r²SCAN+rVV10 gives Cs2BaPb2S4 (C2/m, monoclinic) a per-atom electron population of the occupied Cs(5p) states of 6.0, an occupied Cs 5p band center relative to the valence band maximum of -8.41 eV, a per-atom electron population of the occupied Ba(5p) states of 6.0, an occupied Ba 5p band center relative to the valence band maximum of -12.04 eV, a per-atom electron population of the occupied Pb(6s) states of 1.8 and an occupied Pb 6s band center relative to the valence band maximum of -7.25 eV.
HSE06 gives HgBiAs (P3m1, trigonal) a calculated energy gap of 0.00 eV.
r²SCAN gives the Ta3Al(010) surface (Cmcm, orthorhombic) (9.5-Å-thick slab) a vacuum work function of 4.48 eV.
r²SCAN+rVV10 predicts that PuO2(NO3) (Imm2, orthorhombic) has an avg. Bader vol. (Pu) of 16.2 Å^3, an avg. Bader vol. (N) of 5.0 Å^3 and an avg. Bader vol. (O) of 15.3 Å^3.